Formula & Symmetry & System & Method & Result \\
\hline
Ag2VO2(PO4) & C2/m & electrons & HSE06 + spin-orbit coupling & Seebeck coefficient α for a doping density of 1e+18/cm³ at 600 K -792 μV/K; Seebeck coefficient α for a doping density of 1e+19/cm³ at 600 K -594 μV/K; Seebeck coefficient α for a doping density of 1e+20/cm³ at 600 K -395 μV/K; Seebeck coefficient α for a doping density of 1e+21/cm³ at 600 K -192 μV/K \\
monoclinic Hf₂LiN₃ & C2/m, #12 & - & HSE06 hybrid DFT & calculated direct band gap 1.91 eV; calculated band gap with SOC 1.50 eV \\
hexagonal GaZnRh₃Ca & P6̄m2, #187 & - & r2SCAN meta-GGA & ρλ product along the least favorable axis 19.6 ×10⁻¹⁶ Ω m² \\
triclinic C₂₁H₂₁NO & P1, #1 & - & r2SCAN+rVV10 & calculated bandgap energy 2.77 eV \\